Q: What does DFT-r2SCAN give for Dion–Jacobson CsBiNb2O7?
A: The most intense Raman peak is 237 1/cm, the % of total integrated Raman intensity in the dominant peak is 9, the Raman scattering efficiency S of the strongest mode is 230 ×10⁻⁹ per cm per sr, the sum of the scattering efficiencies of all Raman lines is 2600 ×10⁻⁹ per cm per sr and the average electronic dielectric constant is 4.50.

Q: What does DFT-r2SCAN give for Cu3VSe2S2 (Cmm2)?
A: The most intense Raman peak is 287 1/cm, the % of total integrated Raman intensity in the dominant peak is 27, the Raman scattering efficiency S of the strongest mode is 2200 ×10⁻⁹ per cm per sr, the sum of the scattering efficiencies of all Raman lines is 8000 ×10⁻⁹ per cm per sr and the average electronic dielectric constant is 7.31.